Simulation summary

| compound | symmetry | method | volume of the conventional unit cell (Z = 3) [Å³] | volume per atom [Å³] |
|---|---|---|---|---|
| h-WO3 | P6/mmm | DFT-PBE | 183.6 | 15.30 |